First-principles data

formula & space group & functional & result \\
\hline
BaFePO5 & C2 & PBE+U & unit cell volume (Z = 6) 738.7 Å³ \\
cubic Ir1 Nb1 Ti1 V1 & No. 216 & r2SCAN meta-GGA & unit cell volume (16 atoms) 238.7 Å³; volume per atom 14.92 Å³ \\
orthorhombic Al2 As4 In3 P1 & No. 44 & DFT (PBEsol) & unit cell volume 506.3 Å³; number of formula units Z 2 \\
L12 Pd$_3$Au & - & DFT (PBE) & unit cell volume (4 atoms) 63.76 Å³; volume per atom 15.94 Å³ \\
ZnMoO4 & P-1 & r2SCAN meta-GGA & unit cell volume 517.3 Å³; number of formula units Z 6 \\
Nb$_2$InC MAX phase & - & PET-OMat-S (machine-learned potential) & unit cell volume (8 atoms) 128.9 Å³ \\
trigonal Hg2 Ni1 Pd3 S6 & No. 164 & r2SCAN+rVV10 & unit cell volume 215.5 Å³; number of formula units Z 1 \\
orthorhombic Al1 N1 Se2 Zn2 & No. 36 & DFT (PBEsol) & unit cell volume 424.3 Å³; number of atoms in the cell 24 \\
tetragonal Co1 Cu2 In1 Sn8 & No. 139 & DFT (PBEsol) & unit cell volume 551.2 Å³; number of atoms in the cell 24 \\
cubic Ag1 Bi1 Ca1 Sr1 & No. 216 & PET-OMAD-S (machine-learned potential) & unit cell volume (16 atoms) 463.9 Å³ \\
trigonal Cd1 In2 Mg9 & No. 164 & HISS & unit cell volume 269.0 Å³; number of atoms in the cell 12; volume per atom 22.42 Å³ \\
rhombohedral Pb2 S7 Zn5 & No. 160 & r2SCAN+rVV10 & unit cell volume (hexagonal axes) 948.7 Å³; number of formula units Z 3; volume per atom 22.59 Å³ \\
CuTaO3 & C2/m & HSE06 hybrid DFT & unit cell volume 565.1 Å³; number of atoms in the cell 40 \\
NbP & Fm-3m & DFT-LDA & unit cell volume (8 atoms) 124.5 Å³ \\
monoclinic Ga2 Ge1 Si1 Te2 & No. 8 & rVV10 & unit cell volume 339.9 Å³; number of formula units Z 2; volume per atom 28.32 Å³ \\
cubic As2 Ga1 & No. 205 & r2SCAN meta-GGA & unit cell volume (Z = 4) 245.9 Å³; volume per atom 20.49 Å³ \\
Si & C2/m & PET-MAD-S 1.6 (machine-learned potential) & unit cell volume (12 atoms) 260.3 Å³ \\
trigonal Cd1 Cl1 P1 Pb1 & No. 156 & rev-vdW-DF2 & unit cell volume (8 atoms) 202.9 Å³; volume per atom 25.36 Å³ \\
hexagonal Bi1 Cs1 Sn1 & No. 187 & r2SCAN+rVV10 & unit cell volume 254.0 Å³; number of formula units Z 2 \\
orthorhombic Mg1 S2 Te1 Zn2 & No. 44 & PET-OMAD-S (machine-learned potential) & unit cell volume (12 atoms) 278.2 Å³ \\
wurtzite CdSe & P63mc & PET-MAD-S 1.6+D3(BJ) (machine-learned potential) & unit cell volume 113.4 Å³; number of formula units Z 2; volume per atom 28.34 Å³ \\
Mg2Pd3Zn4 & C2/m & DFT (PBEsol) & unit cell volume 262.8 Å³; number of formula units Z 2 \\
monoclinic Ag2 Cu1 O1 & No. 12 & r2SCAN meta-GGA & unit cell volume (16 atoms) 219.5 Å³; volume per atom 13.72 Å³ \\
orthorhombic O3 P2 S2 & No. 34 & r2SCAN+rVV10 & unit cell volume 516.9 Å³; number of formula units Z 4 \\
tetragonal Cu1 Pd1 V3 & No. 107 & DFT (PBEsol) & unit cell volume 129.5 Å³; number of formula units Z 2 \\
hexagonal Ru3 W1 & No. 194 & r2SCAN meta-GGA & unit cell volume 112.4 Å³; number of atoms in the cell 8 \\
NaCa2Ge3O8(OH) & P-1 & r2SCAN meta-GGA & unit cell volume 415.4 Å³; number of formula units Z 2; volume per atom 12.98 Å³ \\
hexagonal B4 Ir1 Re1 & No. 187 & r2SCAN meta-GGA & unit cell volume 55.08 Å³; number of formula units Z 1 \\
monoclinic Na2 O6 Rh2 Ti1 & No. 12 & r2SCAN meta-GGA & unit cell volume (22 atoms) 254.8 Å³ \\
monoclinic Al4 Ge2 W3 & No. 5 & r2SCAN meta-GGA & unit cell volume 269.8 Å³; number of formula units Z 2 \\
NaI & Fm-3m & DFT (PBE) & unit cell volume 282.9 Å³; number of formula units Z 4; volume per atom 35.36 Å³ \\
trigonal Li1 Na1 S4 Sc2 & No. 156 & r2SCAN meta-GGA & unit cell volume 308.0 Å³; number of formula units Z 2 \\